Simulation summary

At the MACE-MPA-0+D3(BJ) (machine-learned potential) level, In₄AlP₄Sb (Cm) shows a cell volume of 522.0 Å³ and a number of formula units Z of 2. At the r²SCAN level, Li₂TlPS₄ (I4̄2m) shows a cell volume of 348.2 Å³ and a number of atoms in the cell of 16. According to HSE12s, Nb4WAl (C2/m) has a cell volume of 206.9 Å³, a number of atoms in the cell of 12 and a volume per atom of 17.24 Å³. According to PET-MAD-S 1.6 (machine-learned potential), Rb₂CaCl₂Br₂ (I4/mmm) has a cell volume of 495.6 Å³, a number of formula units Z of 2 and a volume per atom of 35.40 Å³.